formula & symmetry & method & result \\
\hline
GaCdAsS & #160 & r2SCAN+rVV10 & D_calc 5.08 g/cc; E_hull (compound itself excluded from the hull) 11 meV atom⁻¹; E_coh per atom 3.22 eV/atom \\
Ca₄SbPO & #107 & r2SCAN & first moment of the normalized calcium partial phonon density of states 178 cm-1; first moment of the normalized antimony partial phonon density of states 103 cm-1; first moment of the normalized phosphorus partial phonon density of states 194 cm-1; first moment of the normalized oxygen partial phonon density of states 361 cm-1 \\
SrAg2Au10 & Fmmm & r2SCAN & ε2^inter(0.5 eV) 114; ε2^inter(0.75 eV) 64; ε2^inter(1 eV) 45; ε2^inter(1.25 eV) 26; ε2^inter(1.5 eV) 17; ε2^inter(2 eV) 8.5 \\
VMnAl2 & F-43m & HSE06 & calculated energy gap 0.5 eV \\